Calculated properties

| compound | space group | system | theory | result |
|---|---|---|---|---|
| RbTbSe2 | R-3m | at 600 K | r²SCAN+rVV10 | phonon frequency below which 50% of the heat is carried for a grain size of 100 nm 56 cm⁻¹; phonon frequency below which 90% of the heat is carried for a grain size of 100 nm 111 cm⁻¹ |
| Mg5NiO6 | C2/m | at 300 K | r²SCAN+U | phonon frequency below which 50% of the heat is carried for a grain size of 100 nm 177 cm⁻¹; phonon frequency below which 90% of the heat is carried for a grain size of 100 nm 422 cm⁻¹ |
| NdBr3 | Cmcm | T/K = 600 | r²SCAN+rVV10 | phonon frequency below which 50% of the heat is carried for a grain size of 100 nm 45 cm⁻¹; phonon frequency below which 90% of the heat is carried for a grain size of 100 nm 120 cm⁻¹ |
| BiLaO3 | R3c | T/K = 300 | r²SCAN | phonon frequency below which 50% of the heat is carried for a grain size of 100 nm 50 cm⁻¹; phonon frequency below which 90% of the heat is carried for a grain size of 100 nm 194 cm⁻¹ |
| IrRhLaO6 | P-31c | T/K = 300 | r²SCAN | phonon frequency below which 50% of the heat is carried for a grain size of 100 nm 71 cm⁻¹; phonon frequency below which 90% of the heat is carried for a grain size of 100 nm 213 cm⁻¹ |
| ZnMg6CaO8 | P4/mmm | T/K = 300 | r²SCAN | phonon frequency below which 50% of the heat is carried for a grain size of 100 nm 143 cm⁻¹; phonon frequency below which 90% of the heat is carried for a grain size of 100 nm 384 cm⁻¹ |
| WP3O9 | Cc | T/K = 300 | r²SCAN+U | phonon frequency below which 90% of the heat is carried for a grain size of 100 nm 425 cm⁻¹ |
| Zn2FeRh3O8 | R-3m | at 600 K | r²SCAN+U | phonon frequency below which 50% of the heat is carried for a grain size of 100 nm 92 cm⁻¹; phonon frequency below which 90% of the heat is carried for a grain size of 100 nm 221 cm⁻¹ |
| AgHgAsS3 | Cc | at 300 K | r²SCAN | phonon frequency below which 50% of the heat is carried for a grain size of 100 nm 22 cm⁻¹; phonon frequency below which 90% of the heat is carried for a grain size of 100 nm 122 cm⁻¹ |
| Al4ZnAs4Se | R3m | T/K = 600 | r²SCAN | phonon frequency below which 50% of the heat is carried for a grain size of 100 nm 92 cm⁻¹; phonon frequency below which 90% of the heat is carried for a grain size of 100 nm 145 cm⁻¹ |
| monoclinic Cu2SiS3 | - | T/K = 300 | r²SCAN | phonon frequency below which 50% of the heat is carried for a grain size of 100 nm 48 cm⁻¹; phonon frequency below which 90% of the heat is carried for a grain size of 100 nm 157 cm⁻¹ |
| NaTbO2 | I41/amd | at 600 K | r²SCAN | phonon frequency below which 50% of the heat is carried for a grain size of 100 nm 84 cm⁻¹; phonon frequency below which 90% of the heat is carried for a grain size of 100 nm 326 cm⁻¹ |